Experiment gives SmFe4P12 a Sommerfeld coefficient of 371 mJ/(mol K²).